r2SCAN meta-GGA predicts that alpha-gadolinium metaborate has an elastic constant (C46) of 56.6 GPa.

r2SCAN+rVV10 predicts that Bi$_4$InTe$_7$ (space group #164) has a bulk modulus of 32 GPa.

r2SCAN meta-GGA gives Mg$_4$Ir$_7$As$_6$ (space group #229) a theoretical band gap with spin-orbit coupling of 0.00 eV.

r2SCAN meta-GGA predicts that CaGe(BO3)2 (space group R-3) has a magnetic moment of 0.00 μB per atom.